[r2SCAN] Al3Ga4N4As3 in Imm2: unit cell volume (Z = 2) = 430.8 Å³, volume per atom = 15.39 Å³
[optB86b-vdW] Hg3SiF6 in R-3: volume of the conventional unit cell (hexagonal axes) = 495.3 Å³, number of atoms in the cell = 30
[PBEsol] CdSO4 in Cmcm: volume of the conventional unit cell (24 atoms) = 292.1 Å³
[MACE-MPA-0+D3(BJ) (machine-learned potential)] gamma-InSe: volume of the unit cell (hexagonal axes) = 362.2 Å³, number of atoms in the cell = 12, volume per atom = 30.19 Å³
[AM05] Cd3S4Zn in P1, triclinic: unit cell volume = 189.8 Å³, number of atoms in the cell = 8, volume per atom = 23.73 Å³
[rev-vdW-DF2] 1T-Se2Ta: cell volume (3 atoms) = 66.53 Å³
[r2SCAN] F6PbZn in R-3, rhombohedral: unit cell volume (hexagonal axes, Z = 3) = 331.9 Å³
[PBE0] AlF6Li3 in R3, rhombohedral: cell volume V (hexagonal axes, Z = 3) = 280.8 Å³